{"compound": "CaRuO3", "space_group": "Cmcm", "method": "DFT (r2SCAN)", "phonon entropy S_ph(50 K) [J/(mol K)]": 2.5, "phonon entropy S_ph(100 K) [J/(mol K)]": 15.5, "phonon entropy S_ph(200 K) [J/(mol K)]": 52.5, "phonon entropy S_ph(298 K) [J/(mol K)]": 87.0, "phonon entropy S_ph(600 K) [J/(mol K)]": 162.5, "phonon entropy S_ph(1000 K) [J/(mol K)]": 223.5}
{"compound": "triclinic ZnFe(CO3)2", "space_group": "P-1, No. 2", "method": "r2SCAN+U", "phonon entropy S_ph(50 K) [J/(mol K)]": 7, "phonon entropy S_ph(100 K) [J/(mol K)]": 36, "phonon entropy S_ph(200 K) [J/(mol K)]": 103, "phonon entropy S_ph(298 K) [J/(mol K)]": 159, "phonon entropy S_ph(600 K) [J/(mol K)]": 286, "phonon entropy S_ph(1000 K) [J/(mol K)]": 398}
{"compound": "Sr2RhF7", "space_group": "P21/c", "method": "DFT (r2SCAN)", "phonon entropy S_ph(50 K) [J/(mol K)]": 24, "phonon entropy S_ph(100 K) [J/(mol K)]": 79, "phonon entropy S_ph(200 K) [J/(mol K)]": 183, "phonon entropy S_ph(298 K) [J/(mol K)]": 263, "phonon entropy S_ph(600 K) [J/(mol K)]": 423, "phonon entropy S_ph(1000 K) [J/(mol K)]": 547}
{"compound": "orthorhombic Na5CaBr7", "space_group": "Cmcm, No. 63", "method": "r2SCAN+rVV10", "phonon entropy S_ph(50 K) [J/(mol K)]": 87, "phonon entropy S_ph(100 K) [J/(mol K)]": 228, "phonon entropy S_ph(200 K) [J/(mol K)]": 422, "phonon entropy S_ph(298 K) [J/(mol K)]": 546, "phonon entropy S_ph(600 K) [J/(mol K)]": 768, "phonon entropy S_ph(1000 K) [J/(mol K)]": 933}
{"compound": "trigonal SrScRuO6", "space_group": "P312, No. 149", "method": "DFT (r2SCAN)", "phonon entropy S_ph(50 K) [J/(mol K)]": 19.8, "phonon entropy S_ph(100 K) [J/(mol K)]": 59.4, "phonon entropy S_ph(200 K) [J/(mol K)]": 135.0, "phonon entropy S_ph(298 K) [J/(mol K)]": 198.9, "phonon entropy S_ph(600 K) [J/(mol K)]": 335.7, "phonon entropy S_ph(1000 K) [J/(mol K)]": 445.5}
{"compound": "Mn2FeF6", "space_group": "P42/mnm", "method": "r2SCAN+U", "phonon entropy S_ph(50 K) [J/(mol K)]": 17.1, "phonon entropy S_ph(100 K) [J/(mol K)]": 63.9, "phonon entropy S_ph(200 K) [J/(mol K)]": 159.3, "phonon entropy S_ph(298 K) [J/(mol K)]": 233.1, "phonon entropy S_ph(600 K) [J/(mol K)]": 378.9, "phonon entropy S_ph(1000 K) [J/(mol K)]": 490.5}
{"compound": "rhombohedral Nd2(C3H2O6)3·6H2O", "space_group": "R32, No. 155", "method": "r2SCAN+rVV10", "phonon entropy S_ph(50 K) [J/(mol K)]": 69, "phonon entropy S_ph(100 K) [J/(mol K)]": 201, "phonon entropy S_ph(200 K) [J/(mol K)]": 461, "phonon entropy S_ph(298 K) [J/(mol K)]": 684, "phonon entropy S_ph(600 K) [J/(mol K)]": 1230, "phonon entropy S_ph(1000 K) [J/(mol K)]": 1744}
{"compound": "Fe2(SeO4)3", "space_group": "R-3", "method": "r2SCAN+U", "phonon entropy S_ph(50 K) [J/(mol K)]": 29, "phonon entropy S_ph(100 K) [J/(mol K)]": 94, "phonon entropy S_ph(200 K) [J/(mol K)]": 226, "phonon entropy S_ph(298 K) [J/(mol K)]": 337, "phonon entropy S_ph(600 K) [J/(mol K)]": 581, "phonon entropy S_ph(1000 K) [J/(mol K)]": 784}
{"compound": "tetragonal MgHgZn2Se4", "space_group": "I-42m, No. 121", "method": "r2SCAN+rVV10", "phonon entropy S_ph(50 K) [J/(mol K)]": 53.6, "phonon entropy S_ph(100 K) [J/(mol K)]": 125.6, "phonon entropy S_ph(200 K) [J/(mol K)]": 235.2, "phonon entropy S_ph(298 K) [J/(mol K)]": 308.0, "phonon entropy S_ph(600 K) [J/(mol K)]": 444.0, "phonon entropy S_ph(1000 K) [J/(mol K)]": 544.8}
{"compound": "trigonal CsK2Ho(PO4)2", "space_group": "P-3m1, No. 164", "method": "DFT (r2SCAN)", "phonon entropy S_ph(50 K) [J/(mol K)]": 42, "phonon entropy S_ph(100 K) [J/(mol K)]": 120, "phonon entropy S_ph(200 K) [J/(mol K)]": 248, "phonon entropy S_ph(298 K) [J/(mol K)]": 342, "phonon entropy S_ph(600 K) [J/(mol K)]": 542, "phonon entropy S_ph(1000 K) [J/(mol K)]": 708}
{"compound": "cubic Ba2MnIrO6", "space_group": "Fm-3m, No. 225", "method": "r2SCAN+U", "phonon entropy S_ph(50 K) [J/(mol K)]": 23, "phonon entropy S_ph(100 K) [J/(mol K)]": 83, "phonon entropy S_ph(200 K) [J/(mol K)]": 189, "phonon entropy S_ph(298 K) [J/(mol K)]": 268, "phonon entropy S_ph(600 K) [J/(mol K)]": 426, "phonon entropy S_ph(1000 K) [J/(mol K)]": 550}
{"compound": "tetragonal ordered MgTe0.5S0.5", "space_group": "I-42d, No. 122", "method": "r2SCAN+rVV10", "phonon entropy S_ph(50 K) [J/(mol K)]": 8.2, "phonon entropy S_ph(100 K) [J/(mol K)]": 21.8, "phonon entropy S_ph(200 K) [J/(mol K)]": 45.4, "phonon entropy S_ph(298 K) [J/(mol K)]": 62.8, "phonon entropy S_ph(600 K) [J/(mol K)]": 95.8, "phonon entropy S_ph(1000 K) [J/(mol K)]": 121.0}
{"compound": "cubic Be3Mn4Si3O12Se", "space_group": "P-43n, No. 218", "method": "r2SCAN+U", "phonon entropy S_ph(50 K) [J/(mol K)]": 23, "phonon entropy S_ph(100 K) [J/(mol K)]": 90, "phonon entropy S_ph(200 K) [J/(mol K)]": 237, "phonon entropy S_ph(298 K) [J/(mol K)]": 370, "phonon entropy S_ph(600 K) [J/(mol K)]": 681, "phonon entropy S_ph(1000 K) [J/(mol K)]": 950}
{"compound": "tetragonal MgZnSn2As4", "space_group": "I-4, No. 82", "method": "r2SCAN+rVV10", "phonon entropy S_ph(50 K) [J/(mol K)]": 39.2, "phonon entropy S_ph(100 K) [J/(mol K)]": 104.0, "phonon entropy S_ph(200 K) [J/(mol K)]": 209.6, "phonon entropy S_ph(298 K) [J/(mol K)]": 282.4, "phonon entropy S_ph(600 K) [J/(mol K)]": 416.8, "phonon entropy S_ph(1000 K) [J/(mol K)]": 517.6}
{"compound": "cubic Sr6Al7O16", "space_group": "I-43d, No. 220", "method": "DFT (r2SCAN)", "phonon entropy S_ph(50 K) [J/(mol K)]": 35, "phonon entropy S_ph(100 K) [J/(mol K)]": 139, "phonon entropy S_ph(200 K) [J/(mol K)]": 365, "phonon entropy S_ph(298 K) [J/(mol K)]": 557, "phonon entropy S_ph(600 K) [J/(mol K)]": 980, "phonon entropy S_ph(1000 K) [J/(mol K)]": 1328}
{"compound": "La6MoO12", "space_group": "R-3", "method": "DFT (r2SCAN)", "phonon entropy S_ph(50 K) [J/(mol K)]": 36, "phonon entropy S_ph(100 K) [J/(mol K)]": 127, "phonon entropy S_ph(200 K) [J/(mol K)]": 310, "phonon entropy S_ph(298 K) [J/(mol K)]": 456, "phonon entropy S_ph(600 K) [J/(mol K)]": 756, "phonon entropy S_ph(1000 K) [J/(mol K)]": 990}
{"compound": "monoclinic RbAuBr3", "space_group": "C2/m, No. 12", "method": "r2SCAN+rVV10", "phonon entropy S_ph(50 K) [J/(mol K)]": 68.0, "phonon entropy S_ph(100 K) [J/(mol K)]": 133.0, "phonon entropy S_ph(200 K) [J/(mol K)]": 211.5, "phonon entropy S_ph(298 K) [J/(mol K)]": 259.5, "phonon entropy S_ph(600 K) [J/(mol K)]": 345.5, "phonon entropy S_ph(1000 K) [J/(mol K)]": 409.0}
{"compound": "orthorhombic Sr2BN2F", "space_group": "Pnma, No. 62", "method": "DFT (r2SCAN)", "phonon entropy S_ph(50 K) [J/(mol K)]": 12.0, "phonon entropy S_ph(100 K) [J/(mol K)]": 42.0, "phonon entropy S_ph(200 K) [J/(mol K)]": 99.6, "phonon entropy S_ph(298 K) [J/(mol K)]": 143.4, "phonon entropy S_ph(600 K) [J/(mol K)]": 231.6, "phonon entropy S_ph(1000 K) [J/(mol K)]": 303.0}
{"compound": "Ti3O3N2", "space_group": "Cm", "method": "DFT (r2SCAN)", "phonon entropy S_ph(50 K) [J/(mol K)]": 3.2, "phonon entropy S_ph(100 K) [J/(mol K)]": 21.6, "phonon entropy S_ph(200 K) [J/(mol K)]": 74.4, "phonon entropy S_ph(298 K) [J/(mol K)]": 124.8, "phonon entropy S_ph(600 K) [J/(mol K)]": 240.8, "phonon entropy S_ph(1000 K) [J/(mol K)]": 336.8}
{"compound": "monoclinic AgZrSi2O7", "space_group": "C2, No. 5", "method": "DFT (r2SCAN)", "phonon entropy S_ph(50 K) [J/(mol K)]": 19, "phonon entropy S_ph(100 K) [J/(mol K)]": 56, "phonon entropy S_ph(200 K) [J/(mol K)]": 135, "phonon entropy S_ph(298 K) [J/(mol K)]": 202, "phonon entropy S_ph(600 K) [J/(mol K)]": 355, "phonon entropy S_ph(1000 K) [J/(mol K)]": 485}
{"compound": "Na2ZnBr4", "space_group": "Pnma", "method": "r2SCAN+rVV10", "phonon entropy S_ph(50 K) [J/(mol K)]": 58.8, "phonon entropy S_ph(100 K) [J/(mol K)]": 135.1, "phonon entropy S_ph(200 K) [J/(mol K)]": 238.7, "phonon entropy S_ph(298 K) [J/(mol K)]": 305.2, "phonon entropy S_ph(600 K) [J/(mol K)]": 424.9, "phonon entropy S_ph(1000 K) [J/(mol K)]": 513.8}
{"compound": "tetragonal Cu2ZnGeTe4", "space_group": "I-4, No. 82", "method": "r2SCAN+rVV10", "phonon entropy S_ph(50 K) [J/(mol K)]": 51.2, "phonon entropy S_ph(100 K) [J/(mol K)]": 130.4, "phonon entropy S_ph(200 K) [J/(mol K)]": 246.4, "phonon entropy S_ph(298 K) [J/(mol K)]": 321.6, "phonon entropy S_ph(600 K) [J/(mol K)]": 457.6, "phonon entropy S_ph(1000 K) [J/(mol K)]": 559.2}
{"compound": "tetragonal FeCo3", "space_group": "P4/mmm, No. 123", "method": "DFT (r2SCAN)", "phonon entropy S_ph(50 K) [J/(mol K)]": 3.6, "phonon entropy S_ph(100 K) [J/(mol K)]": 22.8, "phonon entropy S_ph(200 K) [J/(mol K)]": 68.4, "phonon entropy S_ph(298 K) [J/(mol K)]": 103.2, "phonon entropy S_ph(600 K) [J/(mol K)]": 169.2, "phonon entropy S_ph(1000 K) [J/(mol K)]": 219.6}
{"compound": "syngenite K2Ca(SO4)2·H2O", "expt.": "standard entropy = 326 J/(mol K) for K2Ca(SO4)2(H2O) (syngenite, 298 K)", "method": "DFT (r2SCAN)", "phonon entropy S_ph(50 K) [J/(mol K)]": 32, "phonon entropy S_ph(100 K) [J/(mol K)]": 102, "phonon entropy S_ph(200 K) [J/(mol K)]": 224, "phonon entropy S_ph(298 K) [J/(mol K)]": 318, "phonon entropy S_ph(600 K) [J/(mol K)]": 525, "phonon entropy S_ph(1000 K) [J/(mol K)]": 702}